First-principles data

Q: What does PBEsol+DMFT at 600 K give for V2(PO4)F (I41/amd) (double counting: following, bands: pbesol, kelvin: 600)?
A: The share of one kind of magnetic ion in the states at the poorer edge of the gap by DMFT is 87 %.